First-principles data

In$_{5}$PSb$_{4}$ in I$\bar{4}$ was studied in SevenNet-0 (machine-learned potential), where its volume of the unit cell equals 687.3 Å³ and its number of formula units Z equals 2.
Within EAM (force field), CoCu3Al5 in P2/m is found to have a volume of the unit cell of 150.3 Å³, a number of formula units Z of 1 and a volume per atom of 16.70 Å³.
Within PET-OMAD-S (machine-learned potential), WVGe in P$\bar{6}$2m is found to have a volume of the unit cell of 130.6 Å³, a number of atoms in the cell of 9 and a volume per atom of 14.51 Å³.
Within r2SCAN+rVV10, C$_{7}$H$_{6}$O$_{2}$S$_{5}$ in P2$_{1}$ is found to have a volume of the unit cell (Z = 2) of 501.2 Å³ and a volume per atom of 12.53 Å³.
titania in P3$_{1}$21 was studied in LDA, where its volume of the unit cell (9 atoms) equals 172.2 Å³.
Within PBEsol, Cu$_{4}$Sr$_{4}$SbAs$_{3}$ in I4mm is found to have a volume of the unit cell of 532.0 Å³, a number of formula units Z of 2 and a volume per atom of 22.16 Å³.
Within BEEF-vdW, LiAuCa in Imm2 is found to have a volume of the unit cell (12 atoms) of 282.0 Å³.
Within LDA, MgAl2Se4 in Fd-3m is found to have a volume of the unit cell (Z = 8) of 1229 Å³.
ScPt2B in P6222 was studied in r²SCAN, where its volume of the unit cell equals 180.7 Å³ and its number of formula units Z equals 3.
ordered Ga$_{0.75}$In$_{0.25}$N in C2/m was studied in PBE, where its volume of the unit cell (16 atoms) equals 174.8 Å³.
Within r²SCAN, Ag$_{35}$La in P4/mmm is found to have a volume of the unit cell of 642.2 Å³ and a number of atoms in the cell of 36.
WSeTe in C2/m was studied in rVV10, where its volume of the unit cell equals 295.2 Å³ and its number of formula units Z equals 4.
Within PET-OMat-S (machine-learned potential), hafnium disulphide in Fd$\bar{3}$m is found to have a volume of the unit cell of 1115 Å³ and a number of formula units Z of 16.
Within PBEsol, AlGa$_{3}$N$_{4}$ in P3m1 is found to have a volume of the unit cell of 89.11 Å³ and a number of formula units Z of 1.
cobalt blue (CoAl$_{2}$O$_{4}$) was studied in HSE06, where its volume of the unit cell equals 530.3 Å³ and its number of atoms in the cell equals 56.
Within HSE06, Sr$_{4}$SSe$_{3}$ in P2/c is found to have a volume of the unit cell of 479.6 Å³ and a number of formula units Z of 2.
SnIrCa in P4/nmm was studied in PBEsol, where its volume of the unit cell (Z = 2) equals 135.4 Å³.
Cr$_{3}$Na$_{3}$SiS$_{8}$ in R$\bar{3}$m was studied in r²SCAN, where its volume of the unit cell (hexagonal axes, Z = 3) equals 839.7 Å³.
manganese tellurite in Pnma was studied in r2SCAN+U, where its volume of the unit cell (Z = 4) equals 262.8 Å³.
tin(IV) sulfide in I$\bar{4}$2d was studied in PBE+D3(BJ), where its volume of the unit cell equals 317.5 Å³, its number of formula units Z equals 4 and its volume per atom equals 26.46 Å³.
Within r²SCAN, Sc31MoAg32 in Im-3m is found to have a volume of the unit cell (128 atoms) of 2531 Å³.
Within PBEsol, TiMoN in I41md is found to have a volume of the unit cell of 141.9 Å³ and a number of formula units Z of 4.
Within PET-OMat-S (machine-learned potential), Mn$_{3}$Ta$_{3}$Sb$_{2}$ in Pmm2 is found to have a volume of the unit cell of 134.8 Å³, a number of atoms in the cell of 8 and a volume per atom of 16.85 Å³.
NbRbCl$_{6}$ in R$\bar{3}$m was studied in PBEsol, where its volume of the unit cell (hexagonal axes) equals 688.9 Å³ and its number of atoms in the cell equals 24.
Within PBEsol, InSn$_{2}$Au in I$\bar{4}$m2 is found to have a volume of the unit cell of 186.2 Å³ and a number of atoms in the cell of 8.
RbAuC2N2 in R-3 was studied in SevenNet-0 (machine-learned potential), where its volume of the unit cell (hexagonal axes, Z = 9) equals 1490 Å³.
BiSbO$_{2}$S in P2$_{1}$ was studied in r²SCAN, where its volume of the unit cell (Z = 2) equals 220.8 Å³.
GaInO$_{3}$ in R$\bar{3}$ was studied in PBEsol, where its volume of the unit cell (hexagonal axes, Z = 6) equals 333.7 Å³.
MnP-type CrP in Pnma was studied in PBEsol, where its volume of the unit cell (Z = 4) equals 93.84 Å³.
Within r²SCAN, rock-salt strontium selenide in Fm$\bar{3}$m is found to have a volume of the unit cell of 247.6 Å³ and a number of atoms in the cell of 8.
Within r²SCAN, Mg$_{2}$CaNAs in P4/mmm is found to have a volume of the unit cell (5 atoms) of 85.38 Å³ and a volume per atom of 17.08 Å³.
Within PBEsol, Ga2Al4PNAs4 in Cm is found to have a volume of the unit cell (Z = 2) of 477.0 Å³.